| formula | space group | theory | remark | heat of formation [eV atom⁻¹] |
|---|---|---|---|---|
| VMoMnGe | F-43m | MACE-MPA-0 (machine-learned potential) | not the ground state | -0.10 |
| ZrTiNi2Ge4 | P4mm | HSE06 | doubtful: it includes the strain energy of another functional's geometry | -0.53 |